Simulation summary

Task: estimate the r2SCAN+rVV10 result for NaCl-type tin arsenide.
Answer: unit cell volume 187.6 Å³ and number of atoms in the cell 8

Task: estimate the r2SCAN+rVV10 result for zirconium disulfide in P6_3mc.
Answer: cell volume V 138.8 Å³ and number of formula units Z 2

Task: estimate the r2SCAN result for LiAg4Sb in Cmmm.
Answer: cell volume V (Z = 2) 217.7 Å³ and volume per atom 18.14 Å³

Q: What does r2SCAN give for Sr2ZrMnO6 in Fm-3m (remark: not the ground state)?
A: The unit cell volume (Z = 4) is 495.5 Å³.

Task: estimate the r2SCAN result for Au4Ti11N8 in R-3m.
Answer: cell volume (hexagonal axes) 818.3 Å³ and number of atoms in the cell 69

Task: estimate the r2SCAN result for Cr2Pd6Pt in Fmmm.
Answer: unit cell volume 530.3 Å³ and number of atoms in the cell 36

Task: estimate the r2SCAN result for KLiP2O6 in C2/c.
Answer: cell volume 2242 Å³ and number of formula units Z 16

Task: estimate the r2SCAN+rVV10 result for K2NiS2 in Immm.
Answer: conventional cell volume (10 atoms) 221.9 Å³ and volume per atom 22.19 Å³

Q: What does PET-OMat-S (machine-learned potential) give for CaPdZn in Imma?
A: The unit cell volume (Z = 4) is 233.4 Å³.

Task: estimate the r2SCAN result for ordered Mg0.8Zn0.2O in C2/m.
Answer: unit cell volume 187.6 Å³, number of atoms in the cell 20 and volume per atom 9.380 Å³

Task: estimate the r2SCAN result for Y11Au4In9 in Cmmm.
Answer: unit cell volume 1209 Å³ and number of formula units Z 2

Task: estimate the r2SCAN result for ordered Sn0.25Ge0.75 in R3m.
Answer: unit cell volume (hexagonal axes) 619.8 Å³ and number of atoms in the cell 24

Q: What does PBE give for CsKF2 in P4/mmm?
A: The volume of the conventional unit cell is 99.12 Å³, the number of formula units Z is 1 and the volume per atom is 24.78 Å³.

Task: estimate the r2SCAN+rVV10 result for Cs5As6I in P-6m2.
Answer: unit cell volume (12 atoms) 472.4 Å³ and volume per atom 39.37 Å³

Task: estimate the r2SCAN result for Pt2Au13 in P-1.
Answer: cell volume (Z = 1) 258.0 Å³

Q: What does r2SCAN+D4 give for HgIF in Pmmn?
A: The volume of the unit cell is 162.3 Å³ and the number of atoms in the cell is 6.

Task: estimate the PBEsol result for NdMgPO in R-3m.
Answer: cell volume V (hexagonal axes) 438.4 Å³, number of atoms in the cell 24 and volume per atom 18.27 Å³

Q: What does r2SCAN give for Ti4As3 in I-43d?
A: The unit cell volume (Z = 4) is 450.0 Å³.

Task: estimate the r2SCAN result for Zr2RuPtGe2 in Pmc2_1.
Answer: cell volume V 203.2 Å³ and number of formula units Z 2

Q: What does MACE-MPA-0 (machine-learned potential) give for KLaHf2O6 in P4/mmm?
A: The cell volume is 140.2 Å³ and the number of formula units Z is 1.

Q: What does r2SCAN give for Na2CdSnO4 in P2/m?
A: The volume of the unit cell is 99.92 Å³ and the number of formula units Z is 1.

Task: estimate the MACE-MPA-0 (machine-learned potential) result for YInGaN3 in C2/m.
Answer: unit-cell volume 305.6 Å³, number of atoms in the cell 24 and volume per atom 12.73 Å³

Q: What does r2SCAN give for InGa3BP5 in R3m?
A: The unit-cell volume (hexagonal axes) is 587.7 Å³ and the number of formula units Z is 3.

Q: What does MACE-MPA-0 (machine-learned potential) give for Pd3Ru2PtSi3 in Amm2?
A: The cell volume (Z = 2) is 255.4 Å³.